1. Mg4P6N12Te (space group I-43m), conduction-band electrons: HSE06 with spin–orbit coupling highest power factor over relaxation time (with a coefficient of at least 100 microvolt per K, 300 K) 6.4 ×10¹⁰ W/(m K² s), highest power factor over relaxation time (with a coefficient of at least 100 microvolt per K, 600 K) 24 ×10¹⁰ W/(m K² s)